* InBr2 (I41/a, #88): r2SCAN+rVV10 unit cell volume (24 atoms) 825.1 Å³
* SrCoMgGa2 (P4/mmm): TM unit cell volume (5 atoms) 100.9 Å³, volume per atom 20.18 Å³
* Sc2GaAl (Pmma, #51): r²SCAN unit cell volume 151.2 Å³, number of formula units Z 2
* WMoTiC3 (P-6, #174): HSE unit cell volume (6 atoms) 61.82 Å³, volume per atom 10.30 Å³
* C5H5FIN (P21/m, #11): PET-MAD-S 1.6+D3(BJ) (machine-learned potential) (remark: doubtful: it relaxed to a cell whose proportions differ from the given one's by over 8%) unit cell volume 352.7 Å³, number of formula units Z 2, volume per atom 13.56 Å³
* Pt3Te4 (R3m, #160): r2SCAN+rVV10 unit cell volume (hexagonal axes) 516.4 Å³, number of atoms in the cell 21, volume per atom 24.59 Å³
* Au2MgZnAs2 (P-4m2, #115): HSE12s unit cell volume 120.2 Å³, number of atoms in the cell 6
* SnGe3 (P-4m2, #115): PBEsol+SOC unit cell volume 103.8 Å³, number of formula units Z 1
* HfZr2NbO8 (Pmm2): MACE-MPA-0 (machine-learned potential) unit cell volume (Z = 1) 136.8 Å³
* Ti2Rh2Co2ZnAl (Pmmm): MACE-MPA-0 (machine-learned potential) unit cell volume (8 atoms) 106.8 Å³, volume per atom 13.35 Å³
* Cu3TiSe3I (R3m, #160): GGA-PBE unit cell volume (hexagonal axes) 591.4 Å³, number of formula units Z 3
* MoCo2Al3 (P4/mmm, #123): MS-PBEl unit cell volume (Z = 1) 75.78 Å³
* N (P63/mmc, #194): CHGNet 0.3.0+D3(BJ) (machine-learned potential) unit cell volume (4 atoms) 85.87 Å³
* AgInTe2 (Pmc21): GGA-PBEsol unit cell volume 263.9 Å³, number of atoms in the cell 8
* L12 Cu3Au (Pm-3m): HSE unit cell volume (4 atoms) 53.60 Å³, volume per atom 13.40 Å³
* Ca5As3H (P63/mcm, #193): MACE-MPA-0+D3(BJ) (machine-learned potential) unit cell volume (Z = 2) 402.3 Å³, volume per atom 22.35 Å³
* Mn3Sb (Cmcm): r²SCAN unit cell volume 291.3 Å³, number of formula units Z 4
* Y2Rh3IrGe4 (P-4m2): r²SCAN unit cell volume 174.3 Å³, number of formula units Z 1
* HfGeO4 (P-421m, #113): HISS unit cell volume (Z = 2) 128.8 Å³
* NbPtAl2 (Cmmm, #65): HISS unit cell volume (8 atoms) 122.9 Å³
* Sb4S3Se2Te (P3m1, #156): DFT-LDA unit cell volume (10 atoms) 254.5 Å³
* Ni3P-type Ta3Ge: GGA-PBEsol unit cell volume 543.9 Å³, number of atoms in the cell 32
* Ag3InGa2Se6 (C2/m, #12): r²SCAN unit cell volume 505.8 Å³, number of atoms in the cell 24, volume per atom 21.08 Å³
* InBN2 (P3m1, #156): GGA-PBE unit cell volume 42.95 Å³, number of formula units Z 1
* TiIr (Cmcm, #63): r²SCAN unit cell volume 237.7 Å³, number of formula units Z 8
* BiTeF (P63mc, #186): rVV10 unit cell volume 167.0 Å³, number of formula units Z 2
* SnSi3 (Cmcm): GFN1-xTB (tight binding) unit cell volume 387.7 Å³, number of formula units Z 4, volume per atom 24.23 Å³
* SrZrAu2 (P4/mmm): DFT-LDA unit cell volume 88.67 Å³, number of atoms in the cell 4, volume per atom 22.17 Å³
* ScBN2 (R-3m): GGA-PBE unit cell volume (hexagonal axes) 101.9 Å³, number of formula units Z 3
* LaInO (P4/nmm, #129): GGA-PBEsol unit cell volume (6 atoms) 138.0 Å³
* Mg2Ir2Al (Immm, #71): r²SCAN unit cell volume (10 atoms) 167.7 Å³
* Pd4CoIr7 (C2, #5): MACE-MPA-0 (machine-learned potential) unit cell volume (Z = 2) 345.6 Å³